Calculated properties

## nickel (Fm-3m, No. 225)
DFT (r2SCAN) results
conventional cell volume: 42.04 Å³
number of atoms in the cell: 4

## Sr3W2O3N4 (Fmm2)
rev-vdW-DF2 results
unit cell volume (48 atoms): 669.1 Å³

## NbMoS<sub>4</sub> (Pm, No. 6)
r2SCAN+rVV10 results
cell volume V: 112.1 Å³
number of atoms in the cell: 6
volume per atom: 18.69 Å³

## Mg<sub>2</sub>YN (R-3m, No. 166)
DFT (r2SCAN) results
unit cell volume (hexagonal axes): 229.5 Å³
number of formula units Z: 3

## Cs<sub>2</sub>PbS<sub>2</sub>O<sub>8</sub> (R-3m, No. 166)
DFT (r2SCAN) results
volume of the conventional unit cell (hexagonal axes, 39 atoms): 655.8 Å³

## Zn<sub>6</sub>GaAl<sub>3</sub>O<sub>12</sub> (Cm, No. 8)
SevenNet-l3i5 (machine-learned potential) results
unit-cell volume: 487.3 Å³
number of atoms in the cell: 44
volume per atom: 11.07 Å³

## 2H-MoSe2 (P63/mmc)
r2SCAN+rVV10 results
unit-cell volume: 123.9 Å³
number of formula units Z: 2

## TiSi3C4 (Pmm2)
DFT (LDA) results
conventional cell volume: 86.43 Å³
number of formula units Z: 1